| Formula | System | Theory | Remark | Formation energy with Fermi level at valence band top (charge +1) [eV] | Formation energy with Fermi level at valence band top (charge 0) [eV] |
|---|---|---|---|---|---|
| half-Heusler ScPdSb | selenium incorporated on the antimony sublattice, defect formation energy minimized over growth conditions | r2SCAN with HSE06 band edges | further charges may be stable | 1.38 | 1.81 |